* Pd₅IrTe₁₂ (C2/m, no. 12): r²SCAN+rVV10 N_4d(EF) of Pd in states/(eV·Pd atom) 0.25, N_5d(EF) of Ir in states/(eV·Ir atom) 0.29, N_5s(EF) of Te in states/(eV·Te atom) 0.019, N_5p(EF) of Te in states/(eV·Te atom) 0.41
* Mg2RuZn6 (C2/m): DFT-r2SCAN N_4d(EF) of Ru in states/(eV·Ru atom) 0.60, N_3d(EF) of Zn in states/(eV·Zn atom) 0.007
* Zr₆Ir₇Ga₁₆ (Fm3̄m, no. 225): DFT-r2SCAN N_4d(EF) of Zr in states/(eV·Zr atom) 1.08, N_5d(EF) of Ir in states/(eV·Ir atom) 0.44, N_4s(EF) of Ga in states/(eV·Ga atom) 0.050, N_4p(EF) of Ga in states/(eV·Ga atom) 0.20
* VRh5Al4 (P4/mmm): DFT-r2SCAN N_3d(EF) of V in states/(eV·V atom) 1.09, N_4d(EF) of Rh in states/(eV·Rh atom) 0.36, N_3p(EF) of Al in states/(eV·Al atom) 0.10